Calculated properties

KZnCO3F in P-6c2, No. 188 by DFT-r2SCAN (remark: signs depend on the cell's orientation) -> piezoelectric strain coefficient (d22) -1.8 pC/N
TaHfScO6 in P4_2nm, No. 102 by DFT-r2SCAN (remark: signs depend on the cell's orientation) -> piezoelectric strain coefficient (d15) -1.0 pC/N, piezoelectric strain coefficient (d31) -0.2 pC/N, piezoelectric strain coefficient (d33) 0.1 pC/N
ordered InAs0.25P0.75 in Amm2, No. 38 by r2SCAN+rVV10 and r2SCAN (remark: signs depend on the cell's orientation) -> piezoelectric strain coefficient (d15) -0.2 pC/N, piezoelectric strain coefficient (d24) 0.2 pC/N, piezoelectric strain coefficient (d31) -0.1 pC/N, piezoelectric strain coefficient (d32) 0.1 pC/N, piezoelectric strain coefficient (d33) 0.0 pC/N
Sn2B2O5 in P1, No. 1 by DFT-r2SCAN (remark: signs depend on the cell's orientation) -> piezoelectric strain coefficient (d21) 1.9 pC/N, piezoelectric strain coefficient (d22) -2.6 pC/N, piezoelectric strain coefficient (d23) -0.8 pC/N, piezoelectric strain coefficient (d24) 4.2 pC/N, piezoelectric strain coefficient (d25) 1.6 pC/N, piezoelectric strain coefficient (d26) -11.0 pC/N
huntite-type SmFe3B4O12 by r2SCAN+U and HSE06 (remark: signs depend on the cell's orientation) -> piezoelectric strain coefficient (d11) -10.8 pC/N, piezoelectric strain coefficient (d14) 19.4 pC/N
Co3ZnF8 in C222, No. 21 by r2SCAN+U and HSE06 (remark: signs depend on the cell's orientation) -> piezoelectric strain coefficient (d14) 1.8 pC/N, piezoelectric strain coefficient (d25) 1.1 pC/N, piezoelectric strain coefficient (d36) 1.0 pC/N
Cd3BeO4 in Pmn21 by DFT-r2SCAN (remark: signs depend on the cell's orientation) -> piezoelectric strain coefficient (d15) 17.1 pC/N, piezoelectric strain coefficient (d24) 18.4 pC/N, piezoelectric strain coefficient (d31) 7.7 pC/N, piezoelectric strain coefficient (d32) 8.3 pC/N, piezoelectric strain coefficient (d33) -15.5 pC/N